Computed values

DFT-PBE predicts that cubic Ti2C has a unit cell volume of 644.1 Å³, a number of formula units Z of 16 and a volume per atom of 13.42 Å³.
SCAN+rVV10 predicts that MoScN3 (space group Ama2) has a unit cell volume of 260.2 Å³ and a number of formula units Z of 4.
DFT-PBEsol gives Ni2Pt3Fe2 (space group I4mm) a unit cell volume of 179.5 Å³ and a number of formula units Z of 2.
PBEsol+D3(BJ) predicts that SnAl2I6 (space group R3) has a unit cell volume (hexagonal axes, Z = 3) of 964.0 Å³ and a volume per atom of 35.70 Å³.
DFT-PBEsol predicts that AlGa2MgCa (space group F222) has a unit cell volume of 411.0 Å³ and a number of atoms in the cell of 20.
DFT-HSE06 gives InCdCrF6 (space group P312) a unit cell volume (Z = 1) of 161.3 Å³ and a volume per atom of 17.92 Å³.
r²SCAN+rVV10 gives PbTe2 (space group P-3m1) a unit cell volume (Z = 1) of 98.49 Å³ and a volume per atom of 32.83 Å³.
DFT (LDA) gives La6Sb2AsTe3 (space group C2/m) a unit cell volume of 762.5 Å³ and a number of formula units Z of 2.
PBEsol, at 300 K with vibrations, on the crystal relaxed again in that predicts that α-Fe2O3 (space group R-3c) has a unit cell volume (hexagonal axes) of 289.8 Å³, a number of atoms in the cell of 30 and a volume per atom of 9.660 Å³.
PET-OMAD-S (machine-learned potential) predicts that InTl3K2Br6 (space group C2) has a unit cell volume (24 atoms) of 841.4 Å³ and a volume per atom of 35.06 Å³.
r²SCAN+rVV10 predicts that HfIn2HgS6 (space group I4_1/amd) has a unit cell volume (80 atoms) of 1885 Å³.
PET-OMat-S (machine-learned potential) gives CsPt2Se3 (space group R-3m) a unit cell volume (hexagonal axes) of 1078 Å³ and a number of formula units Z of 6.